formula; space group; theory; remark; result
Cs2NiF5; No. 123; rMS-RPBEl; -; magnetic moment per formula unit 0.00 μB
Rb2Li3VO4; No. 72; r2SCAN; another spin order may be lower; total spin moment 2.0 μB/formula unit
SmY3O6; No. 206; r2SCAN; 4f moments left out; net magnetic moment 0.00 μB per formula unit
NaTlTa2O6; R-3; r2SCAN; -; total magnetic moment per formula unit 0.00 μB
Ca16Sn15WO48; No. 146; B3LYP; the magnetic order is undecided; net moment per formula unit 2.00 μB
CaInI3; No. 63; r2SCAN+rVV10; -; total magnetic moment 0.00 μB per formula unit
tribarium tungstate; No. 225; HSE06; -; magnetic moment 0.00 μB per formula unit
CuNi2O4; Fd-3m; WC; -; total spin moment per formula unit 0.80 μB
Sr2TiMnO6; No. 123; PBE; not the ground state; net magnetic moment 3.0 μB/formula unit
LaPdAsO; P4/nmm; r2SCAN; -; total spin moment 0.00 μB/formula unit
Fe2Ni10AsP; No. 139; PBEsol; another spin order may be lower; total magnetic moment 9.55 μB/formula unit
Sc3Cu3Sb4; I-43d; r2SCAN; -; total spin moment per formula unit 0.00 μB